DFT results

compound, theory, remark, barrier height ΦBn [eV], barrier height ΦBp [eV]
Al/AlSb(110) Schottky contact, r²SCAN with HSE06 band edges, this method failed a lab check: a barrier's change between two contacts on one III–V crystal; this method failed a lab check: a barrier's change between two nitrides or other such compounds on Si or Ge, 0.90, 0.68